IrNi<sub>3</sub>B<sub>2</sub> in C2/m | r²SCAN | plasma energy 3.98 eV | RMS Fermi velocity 3.93 ×10⁵ m/s | ρλ 13.4 ×10⁻¹⁶ Ω m² | plasma frequency along the direction where it is lowest 2.93 eV | maximum plasma energy ħω_p 4.77 eV | ρλ product along the best axis 9.67 ×10⁻¹⁶ Ω m²
Sc2FeAuC in P4/mmm | r²SCAN | plasma energy 3.20 eV | RMS Fermi velocity 4.67 ×10⁵ m/s | ρλ 24.2 ×10⁻¹⁶ Ω m² | plasma frequency along the direction where it is lowest 2.85 eV | maximum plasma energy ħω_p 3.79 eV | ρλ product along the best axis 18.6 ×10⁻¹⁶ Ω m²
LaCo2SbAs in P4/nmm | r²SCAN | plasma energy 3.62 eV | RMS Fermi velocity 4.78 ×10⁵ m/s | ρλ 18.9 ×10⁻¹⁶ Ω m² | plasma frequency along the direction where it is lowest 1.99 eV | maximum plasma energy ħω_p 4.21 eV | ρλ product along the best axis 13.9 ×10⁻¹⁶ Ω m²
Ni<sub>4</sub>Zr<sub>5</sub>P<sub>4</sub> in I4/m | r²SCAN | plasma energy 2.76 eV | RMS Fermi velocity 2.55 ×10⁵ m/s | ρλ 17.9 ×10⁻¹⁶ Ω m² | plasma frequency along the direction where it is lowest 2.38 eV | maximum plasma energy ħω_p 3.41 eV | ρλ product along the best axis 12.5 ×10⁻¹⁶ Ω m²
ScZnGaAl in Pmmm | r²SCAN | plasma energy 5.71 eV | RMS Fermi velocity 8.64 ×10⁵ m/s | ρλ 13.7 ×10⁻¹⁶ Ω m² | plasma frequency along the direction where it is lowest 5.61 eV | maximum plasma energy ħω_p 5.85 eV | ρλ product along the best axis 12.9 ×10⁻¹⁶ Ω m²
Bi<sub>2</sub>TaTi<sub>4</sub> in I4/mcm | r²SCAN | plasma energy 1.60 eV | RMS Fermi velocity 1.74 ×10⁵ m/s | ρλ 37.0 ×10⁻¹⁶ Ω m² | plasma frequency along the direction where it is lowest 1.29 eV | maximum plasma energy ħω_p 2.09 eV | ρλ product along the best axis 23.7 ×10⁻¹⁶ Ω m²
Sn<sub>2</sub>SrTe<sub>4</sub> in Cmcm | r2SCAN+rVV10 | plasma energy 0.57 eV | RMS Fermi velocity 2.78 ×10⁵ m/s | ρλ 472 ×10⁻¹⁶ Ω m² | plasma frequency along the direction where it is lowest 0.36 eV | maximum plasma energy ħω_p 0.83 eV | ρλ product along the best axis 240 ×10⁻¹⁶ Ω m²
Cs3NaU2Se6 in C2/m | r2SCAN+rVV10 | plasma energy 0.34 eV | RMS Fermi velocity 1.10 ×10⁵ m/s | ρλ 490 ×10⁻¹⁶ Ω m² | plasma frequency along the direction where it is lowest 0.06 eV | maximum plasma energy ħω_p 0.47 eV | ρλ product along the best axis 267 ×10⁻¹⁶ Ω m²
Rh<sub>5</sub>Mo<sub>4</sub>V in Pmmm | r²SCAN | plasma energy 6.55 eV | RMS Fermi velocity 6.13 ×10⁵ m/s | ρλ 7.48 ×10⁻¹⁶ Ω m² | plasma frequency along the direction where it is lowest 5.89 eV | maximum plasma energy ħω_p 6.89 eV | ρλ product along the best axis 6.62 ×10⁻¹⁶ Ω m²
Sc<sub>2</sub>C in P-31m | r²SCAN | plasma energy 1.93 eV | RMS Fermi velocity 1.99 ×10⁵ m/s | ρλ 28.5 ×10⁻¹⁶ Ω m² | plasma frequency along the direction where it is lowest 1.78 eV | maximum plasma energy ħω_p 2.19 eV | ρλ product along the best axis 24.8 ×10⁻¹⁶ Ω m²
Mg8In2Sb in C2/m | r²SCAN | plasma energy 5.97 eV | RMS Fermi velocity 8.76 ×10⁵ m/s | ρλ 12.8 ×10⁻¹⁶ Ω m² | plasma frequency along the direction where it is lowest 5.60 eV | maximum plasma energy ħω_p 6.15 eV | ρλ product along the best axis 12.2 ×10⁻¹⁶ Ω m²
Ti<sub>16</sub>C<sub>5</sub>N<sub>3</sub> in Cm | r²SCAN | plasma energy 1.74 eV | RMS Fermi velocity 1.50 ×10⁵ m/s | ρλ 27.1 ×10⁻¹⁶ Ω m² | plasma frequency along the direction where it is lowest 1.30 eV | maximum plasma energy ħω_p 1.93 eV | ρλ product along the best axis 23.1 ×10⁻¹⁶ Ω m²
BaRhPF in P4/nmm | r²SCAN | plasma energy 3.30 eV | RMS Fermi velocity 5.20 ×10⁵ m/s | ρλ 24.1 ×10⁻¹⁶ Ω m² | plasma frequency along the direction where it is lowest 0.11 eV | maximum plasma energy ħω_p 4.04 eV | ρλ product along the best axis 16.1 ×10⁻¹⁶ Ω m²
GaPd<sub>2</sub>Dy in Pnma | r²SCAN | plasma energy 3.55 eV | RMS Fermi velocity 4.03 ×10⁵ m/s | ρλ 17.1 ×10⁻¹⁶ Ω m² | plasma frequency along the direction where it is lowest 2.94 eV | maximum plasma energy ħω_p 4.34 eV | ρλ product along the best axis 11.9 ×10⁻¹⁶ Ω m²
Ag2Mn2AlS6 in C2/m | r²SCAN | plasma energy 1.49 eV | RMS Fermi velocity 2.94 ×10⁵ m/s | ρλ 74.7 ×10⁻¹⁶ Ω m² | plasma frequency along the direction where it is lowest 1.17 eV | maximum plasma energy ħω_p 1.96 eV | ρλ product along the best axis 48.9 ×10⁻¹⁶ Ω m²
Al<sub>5</sub>Pd<sub>3</sub>La in Cmcm | r²SCAN | plasma energy 4.04 eV | RMS Fermi velocity 5.38 ×10⁵ m/s | ρλ 17.6 ×10⁻¹⁶ Ω m² | plasma frequency along the direction where it is lowest 2.69 eV | maximum plasma energy ħω_p 5.18 eV | ρλ product along the best axis 11.6 ×10⁻¹⁶ Ω m²